Computed values

HfNbW2C4 in Cmmm by PET-MAD-S 1.6 (machine-learned potential) -> unit cell volume (Z = 2) 175.3 Å³
monoclinic C10H10Br6IN2P in No. 12 by PET-MAD-S 1.6+D3(BJ) (machine-learned potential) -> unit cell volume 959.7 Å³, number of formula units Z 2, volume per atom 15.99 Å³
orthorhombic PbZrO3 in No. 38 by PET-OMAD-S+D3(BJ) (machine-learned potential) -> unit cell volume 141.3 Å³, number of formula units Z 2
orthorhombic LiYZnP2 in No. 47 by DFT (PBEsol) -> unit cell volume 80.70 Å³, number of formula units Z 1
cubic Na3PO4 in No. 217 by DFT (r2SCAN) -> unit cell volume 189.3 Å³, number of formula units Z 2
cubic TaOs2 in No. 227 by DFT (PBE) -> unit cell volume (24 atoms) 385.7 Å³
monoclinic PbCu7W8O32 in No. 5 by hybrid DFT (HSE06) -> unit cell volume (Z = 2) 1100 Å³
BaAgInGa2 in Imm2 by MACE-MPA-0 (machine-learned potential) -> unit cell volume 254.3 Å³, number of formula units Z 2
tetragonal Ca5Au2In in No. 140 by DFT (r2SCAN) -> unit cell volume (Z = 4) 939.2 Å³
CaAu2ZrO4 in P2/c by DFT (r2SCAN) -> unit cell volume (Z = 2) 248.3 Å³
hexagonal Gd2O3 in No. 164 by HISS -> unit cell volume 70.67 Å³, number of atoms in the cell 5
orthorhombic ScInGa2O6 in No. 44 by MACE-MPA-0 (machine-learned potential) -> unit cell volume (40 atoms) 467.7 Å³, volume per atom 11.69 Å³
monoclinic TaAu6Ag in No. 12 by DFT (r2SCAN) -> unit cell volume 278.3 Å³, number of formula units Z 2, volume per atom 17.39 Å³
KHg2AlS4 in I222 by DFT (PBEsol) -> unit cell volume 404.1 Å³, number of formula units Z 2
HfSiS in P4/nmm by DFT (r2SCAN) -> unit cell volume 99.60 Å³, number of formula units Z 2
monoclinic BaCm2Si2S8 in No. 9 by DFT (r2SCAN) -> unit cell volume 1280 Å³, number of atoms in the cell 52, volume per atom 24.61 Å³